First-principles data

RbPuTe2 (R-3m)
functional: r2SCAN+rVV10 shifted to the HSE06 gap
long-wavelength refractive index: 2.39
electronic dielectric constant: 5.72
index of refraction at 589 nm: 2.75
optical anisotropy Δn in the long-wavelength limit: 0.260
double refraction for 589 nm light: 0.588
absorption threshold for vertical transitions at α = 1 μm⁻¹: 2.13 eV